- Sn<sub>2</sub>AlNi<sub>9</sub> (P4/mmm): r²SCAN near-Fermi-level density of states (DOS, window half-width ≈ 0.4 eV) 0.851 states/eV per atom
- Pt<sub>3</sub>Ti<sub>2</sub>S<sub>4</sub>Se<sub>6</sub> (P3m1), at a pressure of 4 GPa: r²SCAN+D3(BJ) near-Fermi-level density of states (DOS, window half-width ≈ 0.4 eV) 0.315 states/eV per atom
- W2TiMoSe8 (Pmm2), P substituting for Se (next to 1 Ti and 2 W), 1 in 16: r²SCAN (remark: doubtful: the average over energy may be far from the value at the Fermi level itself, and can even change the other way) near-Fermi-level density of states (DOS, window half-width ≈ 0.4 eV) 0.304 states/eV per atom
- KTi2PbO6 (C2/c): TASK near-Fermi-level density of states (DOS, window half-width ≈ 0.4 eV) 0.195 states/eV per atom
- NiMg<sub>11</sub>Sr (P-1), neutral N at an interstitial site, 26-atom simulation cell: LDA near-Fermi-level density of states (DOS, window half-width ≈ 0.4 eV) 0.501 states/eV per atom
- VSiGe (P3<sub>2</sub>12): HSE near-Fermi-level density of states (DOS, window half-width ≈ 0.4 eV) 0.328 states/eV per atom
- Fe<sub>2</sub>RuSr<sub>3</sub>O<sub>9</sub> (P-3m1): r²SCAN+rVV10 near-Fermi-level density of states (DOS, window half-width ≈ 0.4 eV) 0.178 states/eV per atom, degree of spin polarisation around E<sub>F</sub> 2.12 %, largest on-site spin moment 3.523 Bohr magnetons
- Ga<sub>2</sub>AlZr<sub>6</sub>N<sub>3</sub> (C2/m): r²SCAN near-Fermi-level density of states (DOS, window half-width ≈ 0.4 eV) 0.355 states/eV per atom
- In<sub>3</sub>AuRh<sub>2</sub>Y<sub>3</sub> (P-62m), Cd dopant on an In site, with 16.7% cadmium: HISS near-Fermi-level density of states (DOS, window half-width ≈ 0.4 eV) 0.450 states/eV per atom
- dinickel germanide (Ni<sub>2</sub>Ge) (P6<sub>3</sub>/mmc), Fe dopant on a Ge site, 1/12 substitution: GGA-PBEsol near-Fermi-level density of states (DOS, window half-width ≈ 0.4 eV) 0.612 states/eV per atom, degree of spin polarisation around E<sub>F</sub> -9.24 %, M<sub>tot</sub> per cell 4.312 Bohr magnetons, largest on-site spin moment 2.969 Bohr magnetons
- Rh<sub>6</sub>AlHf<sub>2</sub>Sc<sub>3</sub> (Immm): r²SCAN near-Fermi-level density of states (DOS, window half-width ≈ 0.4 eV) 0.552 states/eV per atom, frequency of the highest optical mode at Γ in the computed cell 287.1 cm^-1
- Mg2Pt9Au (P4/mmm): r²SCAN near-Fermi-level density of states (DOS, window half-width ≈ 0.4 eV) 0.740 states/eV per atom, VRH shear modulus G 68.10 GPa, E<sub>VRH</sub> 185.0 GPa, elastic modulus C<sub>11</sub> 283.1 GPa, elastic modulus C<sub>12</sub> 189.3 GPa, elastic modulus C<sub>13</sub> 180.9 GPa
- AlMn<sub>8</sub>NbHf<sub>2</sub> (P3m1), neutral Al antisite on the Hf site (next to 3 Al, 12 Mn and 1 Nb), 36-atom simulation cell: r²SCAN (remark: doubtful) near-Fermi-level density of states (DOS, window half-width ≈ 0.4 eV) 0.877 states/eV per atom, degree of spin polarisation around E<sub>F</sub> 9.06 %, M<sub>tot</sub> per cell 10.84 Bohr magnetons, largest on-site spin moment 2.599 Bohr magnetons
- Zr3Ta2Ti3Si8 (Pm), neutral Zr vacancy (site 2 of 3), 32-atom cell: HSE12s near-Fermi-level density of states (DOS, window half-width ≈ 0.4 eV) 0.346 states/eV per atom
- Co<sub>2</sub>WMnTi<sub>8</sub> (C2/m): r²SCAN near-Fermi-level density of states (DOS, window half-width ≈ 0.4 eV) 1.202 states/eV per atom
- GaAlCoIr<sub>2</sub>FeMn<sub>2</sub> (Pmm2), superlattice, 1/1 stacking: r²SCAN (remark: doubtful: the cells may differ in a second way, such as a distortion that only some of them made, so their differences needn't come from the stated change) near-Fermi-level density of states (DOS, window half-width ≈ 0.4 eV) 0.491 states/eV per atom, degree of spin polarisation around E<sub>F</sub> 6.92 %
- Sc<sub>2</sub>PSe (C2/m): LDA near-Fermi-level density of states (DOS, window half-width ≈ 0.4 eV) 0.364 states/eV per atom
- Ta<sub>3</sub>HfC<sub>4</sub> (I4/mmm), neutral Hf vacancy, 32-atom simulation cell: r²SCAN+SOC near-Fermi-level density of states (DOS, window half-width ≈ 0.4 eV) 0.233 states/eV per atom
- L12 ZrAl3 (Pm-3m), neutral Zr-on-Al antisite, 32-atom cell: GGA-PBEsol near-Fermi-level density of states (DOS, window half-width ≈ 0.4 eV) 0.424 states/eV per atom
- Ti<sub>6</sub>N<sub>2</sub>O (P-31m), Bi dopant on a Ti site, with 16.7% bismuth: HSE12 near-Fermi-level density of states (DOS, window half-width ≈ 0.4 eV) 0.233 states/eV per atom
- Ir<sub>9</sub>Hf<sub>2</sub>Sc (P4/mmm), neutral Ir vacancy (site 1 of 4), 24-atom simulation cell: rMS-RPBEl near-Fermi-level density of states (DOS, window half-width ≈ 0.4 eV) 0.850 states/eV per atom
- SnSi<sub>5</sub> (Cmc2<sub>1</sub>), Ga dopant on a Si site (site 2 of 5), 1/30 substitution: rev-vdW-DF2 near-Fermi-level density of states (DOS, window half-width ≈ 0.4 eV) 0.081 states/eV per atom
- Au<sub>4</sub>Ge<sub>4</sub>Bi<sub>3</sub>Sb (P3m1): HSE near-Fermi-level density of states (DOS, window half-width ≈ 0.4 eV) 0.395 states/eV per atom
- InCuPtHf (F-43m), neutral B at an interstitial site, 32-atom simulation cell: GGA-PBEsol near-Fermi-level density of states (DOS, window half-width ≈ 0.4 eV) 0.365 states/eV per atom
- Mn2FeSn (F-43m): GAM near-Fermi-level density of states (DOS, window half-width ≈ 0.4 eV) 0.923 states/eV per atom, degree of spin polarisation around E<sub>F</sub> -41.08 %, largest on-site spin moment 3.235 Bohr magnetons
- ordered Ta<sub>0.5</sub>Nb<sub>0.5</sub>Mo<sub>6</sub> (R-3), +1.5% equibiaxial strain in (0001): vdW-DF2 near-Fermi-level density of states (DOS, window half-width ≈ 0.4 eV) 0.596 states/eV per atom
- RhNiLa<sub>2</sub>Ge<sub>6</sub> (Amm2): r²SCAN near-Fermi-level density of states (DOS, window half-width ≈ 0.4 eV) 0.309 states/eV per atom, frequency of the highest optical mode at Γ in the computed cell 256.7 cm^-1, enthalpy of mixing ΔH<sub>mix</sub> from the I4mm end members LaRhGe<sub>3</sub> and LaNiGe<sub>3</sub> -1.287 meV per atom
- MnSeS (P3m1), superlattice, 3/3 stacking: r²SCAN+rVV10 near-Fermi-level density of states (DOS, window half-width ≈ 0.4 eV) 0.251 states/eV per atom, degree of spin polarisation around E<sub>F</sub> 71.93 %, largest on-site spin moment 3.311 Bohr magnetons
- ordered In<sub>2.5</sub>Ga<sub>0.5</sub>Te<sub>4</sub> (I-4), at a pressure of 1 GPa: GGA-PBEsol near-Fermi-level density of states (DOS, window half-width ≈ 0.4 eV) 0.256 states/eV per atom
- BaPt2As2 (I4/mmm), neutral Pt-on-As antisite (6-fold site), 30-atom cell: HSE near-Fermi-level density of states (DOS, window half-width ≈ 0.4 eV) 0.267 states/eV per atom
- NiCoB<sub>2</sub> (C2/m): GGA-PBEsol near-Fermi-level density of states (DOS, window half-width ≈ 0.4 eV) 0.452 states/eV per atom, VRH shear modulus G 138.4 GPa, E<sub>VRH</sub> 360.4 GPa, Poisson's ratio (Voigt–Reuss–Hill average) 0.302, aggregate compressional wave velocity V<sub>P</sub> 8.066 km s⁻¹, S-wave velocity of the polycrystalline material 4.295 km s⁻¹
- RhIrLa<sub>2</sub>P<sub>2</sub>O<sub>2</sub> (P-4m2): r²SCAN near-Fermi-level density of states (DOS, window half-width ≈ 0.4 eV) 0.425 states/eV per atom